DFT results

r²SCAN gives AgCuHgSiS4 (space group I-4) a K/μ of 3.22, a speed of sound (longitudinal) of 4.38 km s⁻¹, a sound velocity vT (shear mode) of 2.05 km s⁻¹, a mean sound speed of 2.31 km s⁻¹, a θ_Debye of 250 K and a κ_min of 0.63 W/(m·K).
r²SCAN predicts that Y3AlO6 (space group Cmc21) has a K/μ of 2.15, a speed of sound (longitudinal) of 7.06 km s⁻¹, a sound velocity vT (shear mode) of 3.78 km s⁻¹, a mean sound speed of 4.22 km s⁻¹, a θ_Debye of 534 K and a κ_min of 1.5 W/(m·K).
r²SCAN gives calcite-type InBO3 (space group R-3c, No. 167) a K/μ of 2.26, a speed of sound (longitudinal) of 7.10 km s⁻¹, a sound velocity vT (shear mode) of 3.75 km s⁻¹, a mean sound speed of 4.19 km s⁻¹, a θ_Debye of 570 K and a κ_min of 1.7 W/(m·K).
r²SCAN gives Ga6NiCo5 (space group Cmmm, No. 65) (remark: metallic, and in good metals electrons carry most of the heat) a K/μ of 2.12, a speed of sound (longitudinal) of 5.67 km s⁻¹, a sound velocity vT (shear mode) of 3.05 km s⁻¹, a mean sound speed of 3.41 km s⁻¹, a θ_Debye of 446 K and a κ_min of 1.3 W/(m·K).
r²SCAN+rVV10 predicts that NaMgBi (space group P4/nmm) has a K/μ of 1.70, a speed of sound (longitudinal) of 3.13 km s⁻¹, a sound velocity vT (shear mode) of 1.80 km s⁻¹, a mean sound speed of 2.00 km s⁻¹, a θ_Debye of 195 K and a κ_min of 0.40 W/(m·K).
r²SCAN predicts that MnMoAs (space group F-43m, No. 216) has a K/μ of 2.35, a speed of sound (longitudinal) of 6.36 km s⁻¹, a sound velocity vT (shear mode) of 3.32 km s⁻¹, a mean sound speed of 3.71 km s⁻¹, a θ_Debye of 451 K and a κ_min of 1.2 W/(m·K).
r²SCAN gives Sm-type Dy (remark: metallic, and in good metals electrons carry most of the heat) a K/μ of 1.47, a speed of sound (longitudinal) of 3.05 km s⁻¹, a sound velocity vT (shear mode) of 1.82 km s⁻¹, a mean sound speed of 2.02 km s⁻¹, a θ_Debye of 189 K and a κ_min of 0.37 W/(m·K). In experiments on Dy (P63/mmc), the transverse speed of sound is 1720 m/s and the Debye temperature is 157 K (approximate value). In experiments on Dy (hcp, P63/mmc), the longitudinal speed of sound is 3000 m/s.
r²SCAN gives ZnAuPdY (space group R3m, No. 160) (remark: metallic, and in good metals electrons carry most of the heat) a K/μ of 3.04, a speed of sound (longitudinal) of 3.73 km s⁻¹, a sound velocity vT (shear mode) of 1.78 km s⁻¹, a mean sound speed of 2.01 km s⁻¹, a θ_Debye of 223 K and a κ_min of 0.56 W/(m·K).
r²SCAN predicts that Pd2La3Si2N3 (space group I4/mmm, No. 139) (remark: metallic, and in good metals electrons carry most of the heat) has a K/μ of 2.20, a speed of sound (longitudinal) of 5.62 km s⁻¹, a sound velocity vT (shear mode) of 2.99 km s⁻¹, a mean sound speed of 3.34 km s⁻¹, a θ_Debye of 385 K and a κ_min of 0.97 W/(m·K).
r²SCAN gives Zn2GeSe4 (space group I-42m, No. 121) a K/μ of 1.72, a speed of sound (longitudinal) of 3.80 km s⁻¹, a sound velocity vT (shear mode) of 2.17 km s⁻¹, a mean sound speed of 2.42 km s⁻¹, a θ_Debye of 248 K and a κ_min of 0.54 W/(m·K).
r²SCAN predicts that MgIrGa (space group I212121) (remark: metallic, and in good metals electrons carry most of the heat) has a K/μ of 2.14, a speed of sound (longitudinal) of 4.76 km s⁻¹, a sound velocity vT (shear mode) of 2.55 km s⁻¹, a mean sound speed of 2.85 km s⁻¹, a θ_Debye of 337 K and a κ_min of 0.87 W/(m·K).
r²SCAN predicts that Al8Pd2Sr (space group C2/m, No. 12) (remark: metallic, and in good metals electrons carry most of the heat) has a K/μ of 1.83, a speed of sound (longitudinal) of 6.07 km s⁻¹, a sound velocity vT (shear mode) of 3.42 km s⁻¹, a mean sound speed of 3.80 km s⁻¹, a θ_Debye of 431 K and a κ_min of 1.0 W/(m·K).